Simulation summary

r²SCAN run on ordered Mg0.2Zn0.8Se (P3m1) finished: volume of the conventional unit cell (20 atoms) = 468.8 Å³
r²SCAN run on RbCo3O6 (C2/m) finished: volume of the conventional unit cell (20 atoms) = 269.5 Å³, volume per atom = 13.48 Å³
vdW-DF-cx run on Sn7C (P-43m) finished: volume of the conventional unit cell = 237.2 Å³, number of formula units Z = 1
r²SCAN run on WSiC2 (P-4m2) finished: volume of the conventional unit cell (Z = 1) = 47.20 Å³, volume per atom = 11.80 Å³
PBE run on VMoGe4 (P21/m) finished: volume of the conventional unit cell = 189.1 Å³, number of formula units Z = 2
PBE+D3(BJ) run on GaPS2Te2 (C2) finished: volume of the conventional unit cell = 338.8 Å³, number of formula units Z = 2, volume per atom = 28.23 Å³
SevenNet-l3i5 (machine-learned potential) run on KBa2SbO5 (Immm) finished: volume of the conventional unit cell (Z = 2) = 330.0 Å³
HSE06 run on CsRbWO4 (I-4) finished: volume of the conventional unit cell (14 atoms) = 440.0 Å³
PBE run on permingeatite (Cu3SbSe4) finished: volume of the conventional unit cell = 374.4 Å³, number of formula units Z = 2, volume per atom = 23.40 Å³
r2SCAN+U run on MnFeNbO6 (Pna2_1) finished: volume of the conventional unit cell = 416.5 Å³, number of atoms in the cell = 36, volume per atom = 11.57 Å³
OFR2 run on KSc2NbO6 (R3) finished: volume of the conventional unit cell (hexagonal axes) = 380.7 Å³, number of formula units Z = 3
rVV10 run on WMoTeSe3 (P1) (remark: doubtful: it relaxed to a cell whose proportions differ from the given one's by over 8%) finished: volume of the conventional unit cell = 272.7 Å³, number of atoms in the cell = 12, volume per atom = 22.72 Å³
PBEsol run on Al2Ga3N5 (R3m) finished: volume of the conventional unit cell (hexagonal axes) = 330.6 Å³, number of atoms in the cell = 30
PBE run on Mg2SiGeN4 (Pc) finished: volume of the conventional unit cell = 184.1 Å³, number of atoms in the cell = 16
PBEsol run on CaBiO2Cl (P2_1/m) finished: volume of the conventional unit cell (Z = 2) = 193.8 Å³
PET-OMAD-S (machine-learned potential) run on La2Au3Si (Pmm2) (remark: doubtful: it relaxed to a cell whose proportions differ from the given one's by over 8%) finished: volume of the conventional unit cell (6 atoms) = 136.5 Å³
BEEF-vdW run on SrRh3Zn2 (P6/mmm) finished: volume of the conventional unit cell (6 atoms) = 110.0 Å³, volume per atom = 18.34 Å³
r²SCAN run on UPS (P4/nmm) finished: volume of the conventional unit cell (Z = 2) = 120.0 Å³, volume per atom = 20.00 Å³
HSE12s run on TiPdCoGa (F-43m) finished: volume of the conventional unit cell (Z = 4) = 225.8 Å³
PBEsol run on In2S3 (R-3c) finished: volume of the conventional unit cell (hexagonal axes) = 657.2 Å³, number of formula units Z = 6, volume per atom = 21.91 Å³
r²SCAN run on ScInGa2N4 (P3m1) finished: volume of the conventional unit cell (8 atoms) = 106.0 Å³
r2SCAN+rVV10 run on Li8BaAu (Pmmm) finished: volume of the conventional unit cell = 230.8 Å³, number of atoms in the cell = 10, volume per atom = 23.08 Å³
r2SCAN+U run on Sr2TaWO6 (Fm-3m) finished: volume of the conventional unit cell (40 atoms) = 531.6 Å³
r2SCAN+rVV10 run on Ba4CdS5 (R-3m) finished: volume of the conventional unit cell (hexagonal axes) = 888.9 Å³, number of formula units Z = 3, volume per atom = 29.63 Å³
HSE06 run on La4Al2O (I4/mmm) finished: volume of the conventional unit cell = 403.7 Å³, number of atoms in the cell = 14
r2SCAN+U run on FeIn11Mo12O48 (Cmmm) finished: volume of the conventional unit cell (144 atoms) = 1721 Å³, volume per atom = 11.95 Å³
r²SCAN run on Na2BeB2O5 (P2_1) finished: volume of the conventional unit cell = 189.0 Å³, number of atoms in the cell = 20, volume per atom = 9.450 Å³
SevenNet-0 (machine-learned potential) run on Pb6S5Te (C2/m) finished: volume of the conventional unit cell = 685.1 Å³, number of formula units Z = 2, volume per atom = 28.55 Å³
r²SCAN run on Pb5Br4F6 (I4/mmm) finished: volume of the conventional unit cell = 644.1 Å³, number of atoms in the cell = 30
LDA run on Sn4SiGe3 (R3m) finished: volume of the conventional unit cell (hexagonal axes) = 669.6 Å³, number of formula units Z = 3
r²SCAN run on V24Si24SbAs22Te (Cm) finished: volume of the conventional unit cell = 2079 Å³, number of atoms in the cell = 144, volume per atom = 14.44 Å³
PET-OMAD-S (machine-learned potential) run on Mg2ScWSO5 (P1) finished: volume of the conventional unit cell (Z = 1) = 122.3 Å³